Computed values

crystal  space group  method  cell volume (Z = 2) [Å³]
ZnPb$_2$Cl$_6$  I4/mmm  rVV10  439.0